DFT results

We ran r2SCAN on Sc3PdS (Cmcm) (remark: metallic, and in good metals electrons carry most of the heat) and found that its bulk modulus divided by modulus of rigidity is 2.15, its longitudinal wave speed cL is 5.70 km s⁻¹, its transverse elastic wave velocity vt is 3.06 km s⁻¹, its mean sound velocity vm is 3.41 km s⁻¹, its Debye characteristic temperature is 375 K and its minimum phonon thermal conductivity is 0.89 W/m·K.